DFT results

Q: What does derived from HSE06, and from the study of self-trapping (r²SCAN, with the carrier's self-interaction removed) give for LiMoO2(AsO4) [Pna2_1, no. 33]?
A: The computed band-gap energy reduced by the depth of the small hole polaron level is 2.04 eV.